SnCrSbO6 [P42nm] was studied in r2SCAN+U, where its elastic tensor component C11 equals 276 GPa, its elastic tensor component C12 equals 186 GPa, its elastic tensor component C13 equals 148 GPa, its elastic tensor component C33 equals 464 GPa, its elastic tensor component C44 equals 114 GPa and its elastic tensor component C66 equals 218 GPa.
Within r2SCAN+rVV10, Ba3AsS [P21/m] is found to have an elastic tensor component C11 of 49.9 GPa, an elastic tensor component C12 of 24.8 GPa, an elastic tensor component C13 of 17.5 GPa, an elastic tensor component C22 of 64.5 GPa, an elastic tensor component C23 of 12.8 GPa and an elastic tensor component C33 of 52.8 GPa.
Within r2SCAN+rVV10, C10H18MgN12O6 [P-1] is found to have an elastic tensor component C24 of 0.4 GPa, an elastic tensor component C25 of -2.0 GPa, an elastic tensor component C26 of 0.9 GPa, an elastic tensor component C34 of 5.5 GPa, an elastic tensor component C35 of -1.8 GPa and an elastic tensor component C36 of 10.9 GPa.
C15 Au2Na was studied in DFT-r2SCAN, where its elastic tensor component C11 equals 112 GPa, its elastic tensor component C12 equals 69.8 GPa and its elastic tensor component C44 equals 39.6 GPa.
Pt3Ta [Pmmn] was studied in DFT-r2SCAN, where its elastic tensor component C44 equals 110 GPa, its elastic tensor component C55 equals 89.9 GPa and its elastic tensor component C66 equals 50.3 GPa.
Ga5RhSc6 [Cmmm] was studied in DFT-r2SCAN, where its elastic tensor component C44 equals 61.9 GPa, its elastic tensor component C55 equals 63.1 GPa and its elastic tensor component C66 equals 15.9 GPa.
Within r2SCAN+rVV10, CeS2Br2 [C2/m] is found to have an elastic tensor component C44 of 6.9 GPa, an elastic tensor component C55 of 3.4 GPa, an elastic tensor component C66 of 13.5 GPa, an elastic tensor component C15 of -1.1 GPa, an elastic tensor component C25 of -0.9 GPa and an elastic tensor component C35 of -1.3 GPa.
Within DFT-r2SCAN, Ga5Zr3 [Cmcm] is found to have an elastic tensor component C44 of 55.3 GPa, an elastic tensor component C55 of 67.0 GPa and an elastic tensor component C66 of 44.4 GPa.
Within r2SCAN+U, TiNiO3 [P1] is found to have an elastic tensor component C44 of 87.4 GPa, an elastic tensor component C55 of 85.1 GPa, an elastic tensor component C66 of 92.5 GPa, an elastic tensor component C14 of 14.4 GPa, an elastic tensor component C15 of -2.9 GPa and an elastic tensor component C16 of 6.3 GPa.
Ru2Sm5 [C2/c] was studied in DFT-r2SCAN, where its elastic tensor component C46 equals -1.2 GPa.
Within DFT-r2SCAN, orthorhombic TiNd2O5 is found to have an elastic tensor component C11 of 184 GPa, an elastic tensor component C12 of 90.8 GPa, an elastic tensor component C13 of 106 GPa, an elastic tensor component C22 of 235 GPa, an elastic tensor component C23 of 114 GPa and an elastic tensor component C33 of 200 GPa.
Within DFT-r2SCAN, ordered PdGa0.75Al0.25 [R3] is found to have an elastic tensor component C15 of -0.4 GPa.
Sn4In2Ir4Ba [I-42m] was studied in DFT-r2SCAN, where its elastic tensor component C11 equals 215 GPa, its elastic tensor component C12 equals 51.4 GPa, its elastic tensor component C13 equals 83.3 GPa, its elastic tensor component C33 equals 241 GPa, its elastic tensor component C44 equals 81.0 GPa and its elastic tensor component C66 equals 51.5 GPa.
Within DFT-r2SCAN, Ag2Ca2Ge [C2/c] is found to have an elastic tensor component C44 of 33.4 GPa, an elastic tensor component C55 of 30.2 GPa, an elastic tensor component C66 of 23.5 GPa, an elastic tensor component C15 of -12.4 GPa, an elastic tensor component C25 of 10.1 GPa and an elastic tensor component C35 of -8.6 GPa.
Within DFT-r2SCAN, GaNdBaO4 [P212121] is found to have an elastic tensor component C44 of 57.0 GPa, an elastic tensor component C55 of 67.8 GPa and an elastic tensor component C66 of 34.3 GPa.
SrGeMoO5 [C2/c] was studied in r2SCAN+U (remark: elastically unstable), where its elastic tensor component C11 equals 184 GPa, its elastic tensor component C12 equals 75.6 GPa, its elastic tensor component C13 equals 57.8 GPa, its elastic tensor component C22 equals 232 GPa, its elastic tensor component C23 equals 75.7 GPa and its elastic tensor component C33 equals 213 GPa.
Within DFT-r2SCAN, AgIr2Y2 [Immm] is found to have an elastic tensor component C44 of 25.7 GPa, an elastic tensor component C55 of 44.2 GPa and an elastic tensor component C66 of 28.6 GPa.
CuPt4Ni [P4/mmm] was studied in DFT-r2SCAN, where its elastic tensor component C11 equals 400 GPa, its elastic tensor component C12 equals 148 GPa, its elastic tensor component C13 equals 198 GPa, its elastic tensor component C33 equals 291 GPa, its elastic tensor component C44 equals 104 GPa and its elastic tensor component C66 equals 68.6 GPa.
Within r2SCAN+rVV10, YPSe2S2 [P-1] is found to have an elastic tensor component C24 of -1.3 GPa, an elastic tensor component C25 of 1.7 GPa, an elastic tensor component C26 of -7.5 GPa, an elastic tensor component C34 of 1.6 GPa, an elastic tensor component C35 of -2.1 GPa and an elastic tensor component C36 of 0.1 GPa.
Within DFT-r2SCAN, α-W2ErKO8 is found to have an elastic tensor component C44 of 63.7 GPa, an elastic tensor component C55 of 61.8 GPa, an elastic tensor component C66 of 30.0 GPa, an elastic tensor component C15 of -5.3 GPa, an elastic tensor component C25 of 10.9 GPa and an elastic tensor component C35 of 21.0 GPa.
Within DFT-r2SCAN, FeMnTi6 [I4/mmm] is found to have an elastic tensor component C11 of 203 GPa, an elastic tensor component C12 of 134 GPa, an elastic tensor component C13 of 84.7 GPa, an elastic tensor component C33 of 180 GPa, an elastic tensor component C44 of 53.9 GPa and an elastic tensor component C66 of 107 GPa.
Within r2SCAN+rVV10, C10H24N2O2 [P21] is found to have an elastic tensor component C44 of 6.6 GPa, an elastic tensor component C55 of 9.2 GPa, an elastic tensor component C66 of 8.0 GPa, an elastic tensor component C15 of -0.4 GPa, an elastic tensor component C25 of 2.1 GPa and an elastic tensor component C35 of -3.7 GPa.
SnPtS3 [Pnma] was studied in r2SCAN+rVV10, where its elastic tensor component C11 equals 40.9 GPa, its elastic tensor component C12 equals 32.3 GPa, its elastic tensor component C13 equals 28.2 GPa, its elastic tensor component C22 equals 153 GPa, its elastic tensor component C23 equals 28.0 GPa and its elastic tensor component C33 equals 42.1 GPa.
Ca2Sr3Sb3 [P63/mcm] was studied in r2SCAN+rVV10, where its elastic tensor component C11 equals 89.3 GPa, its elastic tensor component C12 equals 27.6 GPa, its elastic tensor component C13 equals 12.9 GPa, its elastic tensor component C33 equals 58.6 GPa and its elastic tensor component C44 equals 20.8 GPa.
VSiO9P2 [P4/ncc] was studied in r2SCAN+U, where its elastic tensor component C11 equals 118 GPa, its elastic tensor component C12 equals 5.0 GPa, its elastic tensor component C13 equals 2.7 GPa, its elastic tensor component C33 equals 73.4 GPa, its elastic tensor component C44 equals 37.6 GPa and its elastic tensor component C66 equals 74.8 GPa.
ordered Ba0.5Ca0.5Te2 [P4/nbm] was studied in r2SCAN+rVV10, where its elastic tensor component C11 equals 61.3 GPa, its elastic tensor component C12 equals 40.0 GPa, its elastic tensor component C13 equals 19.1 GPa, its elastic tensor component C33 equals 59.4 GPa, its elastic tensor component C44 equals 21.6 GPa and its elastic tensor component C66 equals 42.2 GPa.
Within DFT-r2SCAN, Pd4Sc3Si4 [Immm] is found to have an elastic tensor component C44 of 73.8 GPa, an elastic tensor component C55 of 74.3 GPa and an elastic tensor component C66 of 81.0 GPa.
MnCr2GeN [Pmm2] was studied in DFT-r2SCAN, where its elastic tensor component C44 equals 44.3 GPa, its elastic tensor component C55 equals 19.1 GPa and its elastic tensor component C66 equals 47.8 GPa.
Sr2PtZrO6 [Fm-3m] was studied in DFT-r2SCAN, where its elastic tensor component C11 equals 375 GPa, its elastic tensor component C12 equals 83.9 GPa and its elastic tensor component C44 equals 66.2 GPa.
IrTiGe [Pnma] was studied in DFT-r2SCAN, where its elastic tensor component C11 equals 276 GPa, its elastic tensor component C12 equals 141 GPa, its elastic tensor component C13 equals 135 GPa, its elastic tensor component C22 equals 303 GPa, its elastic tensor component C23 equals 183 GPa and its elastic tensor component C33 equals 373 GPa.
Within r2SCAN+rVV10, H3O7UV [P21/c] is found to have an elastic tensor component C44 of 37.8 GPa, an elastic tensor component C55 of 24.2 GPa, an elastic tensor component C66 of 18.2 GPa, an elastic tensor component C15 of 3.7 GPa, an elastic tensor component C25 of 0.5 GPa and an elastic tensor component C35 of -15.4 GPa.
Within DFT-r2SCAN, BaBe(PO4)F [Cc] is found to have an elastic tensor component C44 of 48.4 GPa, an elastic tensor component C55 of 34.9 GPa, an elastic tensor component C66 of 37.8 GPa, an elastic tensor component C15 of -0.9 GPa, an elastic tensor component C25 of -0.7 GPa and an elastic tensor component C35 of 1.6 GPa.